DFT results

When FeCo₁₀B₃ (Fm-3m) is calculated with r2SCAN, quasi-harmonic to first order, at constant pressure, with the electrons' part, if any, the heat capacity at constant pressure at 300 K by r2SCAN is 311 J/(mol K). We ran r2SCAN on HfRh₃H (Pm-3m) and found that its energy above hull is 0.0 meV/atom, its cohesive energy is 5.71 eV/atom, its states at Fermi level is 0.43 per eV per atom, its unenhanced Sommerfeld coefficient is 5.10 mJ/(mol K²), its density is 13.07 g/cm³ and its formation energy with spin-orbit coupling is -0.705 eV/atom. When Zr₃As₂ (Pnma) is calculated with r2SCAN, the energy above hull is 0.0 meV/atom, the cohesive energy is 5.76 eV/atom, the states at Fermi level is 0.52 per eV per atom, the unenhanced Sommerfeld coefficient is 6.10 mJ/(mol K²) and the density is 6.96 g/cm³. When WNiRh₆ (C2/m) is calculated with r2SCAN, the energy above hull is 62 meV/atom, the cohesive energy is 5.75 eV/atom, the states at Fermi level is 1.15 per eV per atom, the unenhanced Sommerfeld coefficient is 21.76 mJ/(mol K²), the density is 13.12 g/cm³ and the formation energy with spin-orbit coupling is -0.092 eV/atom. We ran r2SCAN, quasi-harmonic to first order, at constant pressure, with the electrons' part, if any on hawleyite (cadmium(II) sulfide) (CdS) and found that its heat capacity at constant pressure at 300 K by r2SCAN is 46.4 J/(mol K). Measurements on CdS (P63mc) find a heat capacity of 48.7 J/(mol K) (298 K). We ran r2SCAN on Mn₃Pt₁₂Sn (P4/mmm) and found that its energy above hull is 6 meV/atom, its cohesive energy is 5.55 eV/atom, its states at Fermi level is 0.70 per eV per atom, its unenhanced Sommerfeld coefficient is 26.2 mJ/(mol K²), its density is 17.81 g/cm³ and its formation energy with spin-orbit coupling is -0.450 eV/atom. When Ti₃Cu₂ (I4/mmm) is calculated with r2SCAN, the energy above hull is 56 meV/atom, the cohesive energy is 4.44 eV/atom, the states at Fermi level is 1.11 per eV per atom, the unenhanced Sommerfeld coefficient is 13.15 mJ/(mol K²) and the density is 6.10 g/cm³. In experiments on Cu0.4Ti0.6 (alloy, amorphous), the Sommerfeld coefficient is 4.79 mJ/(mol K²) (melt-spun ribbon, pulse calorimetry). When Ti₂ZnO (Cmcm) is calculated with PBEsol+DMFT, the electronic heat capacity coefficient γ is 10.704 mJ/(mol K²). When ordered SiTe₀.₅S₁.₅ (C2) is calculated with PET-OMAD-S (machine-learned potential), the mean linear thermal expansion coefficient at 300 K is 12.62 10⁻⁶/K, the mean Grüneisen parameter at 300 K is 0.580, the heat capacity at constant pressure at 300 K is 64.23 J/(mol K) and the entropy at 298.15 K is 86.25 J/(mol K). When NbSiC2 (Pmc21) is calculated with PBEsol+DMFT, the electronic heat capacity coefficient γ is 3.880 mJ/(mol K²). When Ag4Zn4Ga (I4/mmm) is calculated with r2SCAN, the energy above hull is 54 meV/atom, the cohesive energy is 2.24 eV/atom, the states at Fermi level is 0.23 per eV per atom, the unenhanced Sommerfeld coefficient is 4.95 mJ/(mol K²) and the density is 8.97 g/cm³. When olivine-type Mg₂GeS₄ is calculated with r2SCAN+rVV10, harmonic, at constant volume, the harmonic heat capacity at 298 K by r2SCAN is 154.0 J/(mol K). We ran r2SCAN on Ta₂Cr₄Al₃C₃ (C2/c) and found that its energy above hull is 42 meV/atom, its cohesive energy is 5.60 eV/atom, its states at Fermi level is 0.27 per eV per atom, its unenhanced Sommerfeld coefficient is 7.8 mJ/(mol K²), its density is 7.97 g/cm³ and its formation energy with spin-orbit coupling is -0.304 eV/atom. When ordered Mg₀.₂Cd₀.₈O (I-4) is calculated with r2SCAN, the isochoric heat capacity (50 K) is 11.8 J/(mol K), the isochoric heat capacity (100 K) is 20.6 J/(mol K), the isochoric heat capacity (200 K) is 34.4 J/(mol K), the isochoric heat capacity (298 K) is 41.2 J/(mol K), the isochoric heat capacity (600 K) is 47.4 J/(mol K) and the isochoric heat capacity (1000 K) is 49.0 J/(mol K). We ran r2SCAN on CaCu₃Rh₄O₁₂ (Im-3) and found that its energy above hull is 9 meV/atom, its cohesive energy is 4.61 eV/atom, its states at Fermi level is 0.49 per eV per atom, its unenhanced Sommerfeld coefficient is 23.0 mJ/(mol K²) and its density is 6.87 g/cm³. We ran r2SCAN on chalcopyrite copper indium disulfide (CuInS2) and found that its mean linear thermal expansion coefficient at 300 K is 8.118 10⁻⁶/K, its mean Grüneisen parameter at 300 K is 1.008, its heat capacity at constant pressure at 300 K is 92.24 J/(mol K) and its entropy at 298.15 K is 133.32 J/(mol K). We ran r2SCAN, harmonic on La2Zr2O7 (Fd-3m) and found that its ratio of the lowest phonon gap's upper edge to its lower (1 if there is no gap) by r2SCAN is 1.17, its zero-point energy by r2SCAN is 57.6 meV per atom and its vibrational entropy at 298 K by r2SCAN is 246 J/(mol K). When Ho₂Cu₂In (P4/mbm) is calculated with r2SCAN, the energy above hull is 0.0 meV/atom, the states at Fermi level is 0.75 per eV per atom, the unenhanced Sommerfeld coefficient is 8.90 mJ/(mol K²) and the density is 9.27 g/cm³. When Ti₄NiGaN₂ (P-6m2) is calculated with PBEsol+DMFT, the electronic heat capacity coefficient γ is 16.024 mJ/(mol K²). We ran PBEsol+DMFT at 600 K with a fixed double counting on ZrTi₃Mn₈ (P3m1) (double counting: fixed, bands: pbesol, kelvin: 600) and found that its magnetic ions' share of the states at the poorer edge of the gap by DMFT, taken as 0 if there is no gap or a wide band sets it is 0.00 % and its electronic heat capacity coefficient by DMFT is 119 mJ/(mol K²). When YPdZn (C2/m) is calculated with r2SCAN, the energy above hull is 46 meV/atom, the cohesive energy is 3.96 eV/atom, the states at Fermi level is 0.59 per eV per atom, the unenhanced Sommerfeld coefficient is 4.17 mJ/(mol K²) and the density is 7.40 g/cm³. We ran PBEsol+DMFT on CoNi₅ (P-62m) and found that its electronic heat capacity coefficient γ is 144.30 mJ/(mol K²). We ran r2SCAN on ScIr₂Sn₂ (Pmmn) and found that its energy above hull is 24 meV/atom, its cohesive energy is 5.61 eV/atom, its states at Fermi level is 0.27 per eV per atom, its unenhanced Sommerfeld coefficient is 3.20 mJ/(mol K²), its density is 11.47 g/cm³ and its formation energy with spin-orbit coupling is -0.634 eV/atom. When tantalum monoarsenide (TaAs) (I4₁md) is calculated with r2SCAN, the mean linear thermal expansion coefficient at 300 K is 6.074 10⁻⁶/K, the mean Grüneisen parameter at 300 K is 1.532, the heat capacity at constant pressure at 300 K is 46.82 J/(mol K) and the entropy at 298.15 K is 61.06 J/(mol K). We ran r2SCAN on Y2ZrAlN (P4/mmm) and found that its energy above hull is 88 meV/atom, its cohesive energy is 5.44 eV/atom, its states at Fermi level is 0.54 per eV per atom, its unenhanced Sommerfeld coefficient is 6.35 mJ/(mol K²) and its density is 5.09 g/cm³. We ran PBEsol+DMFT on V₈Co (I4/mmm) and found that its electronic heat capacity coefficient γ is 34.587 mJ/(mol K²). We ran r2SCAN+rVV10 on lithium bisulfate (LiHSO₄) (P2₁/c) and found that its vibrational entropy (50 K) is 11.9 J/(mol K), its vibrational entropy (100 K) is 33.6 J/(mol K), its vibrational entropy (200 K) is 74.2 J/(mol K), its vibrational entropy (298 K) is 109.2 J/(mol K), its vibrational entropy (600 K) is 192.5 J/(mol K) and its vibrational entropy (1000 K) is 268.1 J/(mol K). Experimentally, LiHSO4 (P21/c) has a standard entropy of 109 J/(mol K). We ran r2SCAN on La5ScMg2 (I4/mmm) and found that its energy above hull is 94 meV/atom, its cohesive energy is 3.37 eV/atom, its states at Fermi level is 1.19 per eV per atom, its unenhanced Sommerfeld coefficient is 22.48 mJ/(mol K²) and its density is 4.99 g/cm³. When CrTiAsO₆ (P-31c) is calculated with r2SCAN+U, the isochoric heat capacity (50 K) is 9.9 J/(mol K), the isochoric heat capacity (100 K) is 42.3 J/(mol K), the isochoric heat capacity (200 K) is 112.5 J/(mol K), the isochoric heat capacity (298 K) is 156.6 J/(mol K), the isochoric heat capacity (600 K) is 203.4 J/(mol K) and the isochoric heat capacity (1000 K) is 216.0 J/(mol K). When Ca3Pd8Pt (R-3m) is calculated with r2SCAN, the energy above hull is 0.0 meV/atom, the cohesive energy is 4.34 eV/atom, the states at Fermi level is 0.68 per eV per atom, the unenhanced Sommerfeld coefficient is 19.2 mJ/(mol K²), the density is 8.84 g/cm³ and the formation energy with spin-orbit coupling is -0.607 eV/atom. We ran PBEsol+DMFT on Y3Ru2Cd (P4/mmm) (remark: doubtful: the k-mesh, or the interpolation on it, may be too coarse) and found that its electronic heat capacity coefficient γ is 9.840 mJ/(mol K²). We ran r2SCAN on Cu3Au3Al2 (Immm) and found that its energy above hull is 76 meV/atom, its cohesive energy is 3.82 eV/atom, its states at Fermi level is 0.29 per eV per atom, its unenhanced Sommerfeld coefficient is 5.44 mJ/(mol K²), its density is 11.82 g/cm³ and its formation energy with spin-orbit coupling is -0.195 eV/atom.